a-Al0.38Si0.31B0.16Mg0.15O0.962N0.412 was studied in r2SCAN+rVV10 (remark: a learned potential made the glass), where its harmonic lattice specific heat CV at 500 K equals 1.03 kJ/(kg K) and its harmonic lattice specific heat CV at 600 K equals 1.10 kJ/(kg K).
Within r2SCAN+rVV10, C6H14Cl2N2O2Pt in Pc is found to have a nearest-neighbour bond length d(H–O) of 0.98 angstrom, a nearest-neighbour bond length d(H–C) of 1.09 angstrom, a nearest-neighbour bond length d(N–C) of 1.28 angstrom, a nearest-neighbour bond length d(N–Pt) of 1.98 angstrom, a nearest-neighbour bond length d(H–Cl) of 2.21 angstrom and a nearest-neighbour bond length d(Pt–Cl) of 2.30 angstrom.
VNi14Sb in P4/mmm was studied in DFT (r2SCAN), where its E_f equals -0.03 eV atom⁻¹.
MnPS4 in P-1 was studied in r2SCAN+rVV10, where its valence-band density-of-states effective mass equals 3.9 m_e, its VB effective density of states at 300 K equals 1.9e+20 per cm³ and its energy offset ΔE to the next same-spin valence band equals 0.01 eV.
NaTiNbSe4 in Cm was studied in DFT (r2SCAN), where its mean Bader basin volume V_Bader of Na equals 9.8 Å^3, its mean Bader basin volume V_Bader of Ti equals 10.1 Å^3, its mean Bader basin volume V_Bader of Nb equals 14.0 Å^3 and its mean Bader basin volume V_Bader of Se equals 32.6 Å^3.
Within r2SCAN+U, KNiO2 in C2/m is found to have a bulk elastic modulus of 41 GPa.
The 189Os Mössbauer effect in KOsP in P4/nmm was studied in r2SCAN+rVV10, where its isomer shift δ at the Os site referred to the iridium-189 source equals 0.45 mm/s.
CuPtTeO6 in C2/c (at 300 K) was studied in DFT (r2SCAN), where its lattice thermal conductivity along the a axis within a single 100 nm grain equals 8.0 W/(m K), its grain-interior phonon thermal conductivity parallel to b at 100 nm grain size equals 8.6 W/(m K) and its κL along c in a single 100 nm grain equals 3.5 W/(m K).
In experiments on ThSi2 (P6/mmm), a = 4.136, c = 4.126 Å (hexagonal). AlB2-type thorium disilicide was studied in LAK, where its unit-cell parameter a equals 4.111 angstrom and its unit-cell parameter c equals 4.236 angstrom.
F on O's site in Bi2S6O21 in P-1 (site 2i at 0.26 0.72 0.44) was studied in hybrid DFT (HSE06), where its (1+/1-) level relative to the valence band maximum equals 3.05 eV and its (1+/1-) level's depth below the conduction band minimum equals 2.95 eV.
CaMg6VO8 in P4/mmm was studied in r2SCAN+U, where its magnetic moment per atom equals 0.00 Bohr magnetons per atom.
Within DFT (r2SCAN), BaPd(NO2)4·H2O in P21/c is found to have an atomic volume of 12.9 Å³/atom.